Computed values

orthorhombic Co2GaHo6 [Immm] by DFT (r2SCAN) => D(EF) 0.66 per eV per atom
orthorhombic dinickel silicide [Pnma] by DFT (r2SCAN) => D(EF) 0.47 per eV per atom
orthorhombic GaHf5Ru6 [Immm] by DFT (r2SCAN) => D(EF) 0.20 per eV per atom
monoclinic BiPSn [C2/m] by r²SCAN+rVV10 => D(EF) 0.41 per eV per atom
RhPt8 [I4/mmm] by DFT (r2SCAN) => D(EF) 1.19 per eV per atom
Ag6AuZn2 [C2/m] by DFT (r2SCAN) => D(EF) 0.26 per eV per atom
tetragonal B2CrTi2 [P4/mbm] by DFT (r2SCAN) => D(EF) 0.41 per eV per atom
rhombohedral Au4In3La [R-3m] by DFT (r2SCAN) => D(EF) 0.41 per eV per atom
orthorhombic MgS2Y4 [Cmcm] by r²SCAN+rVV10 => D(EF) 0.62 per eV per atom
hexagonal PdSmTl [P-62m] by DFT (r2SCAN) => D(EF) 0.73 per eV per atom
orthorhombic As3Ca2CoNi2 [Immm] by DFT (r2SCAN) => D(EF) 0.49 per eV per atom
MgScSe2 [R-3m] by DFT (r2SCAN) => D(EF) 0.52 per eV per atom
orthorhombic Ba2N3Ru [Cmce] by DFT (r2SCAN) => D(EF) 0.45 per eV per atom
orthorhombic BrSeTe [Cmcm] by r²SCAN+rVV10 => D(EF) 0.25 per eV per atom
orthorhombic Au14MnZn [Amm2] by DFT (r2SCAN) => D(EF) 0.31 per eV per atom
monoclinic Pt3Si [P21/m] by DFT (r2SCAN) => D(EF) 0.35 per eV per atom